DFT results

NbGe in #198 was studied in DFT (r2SCAN), where its volume of the unit cell equals 135.4 Å³ and its number of atoms in the cell equals 8.